crystal & symmetry & method & cell volume V [Å³] & number of atoms in the cell \\
\hline
MgCdGe2O4 & P4mm & LDA & 110.2 & 8 \\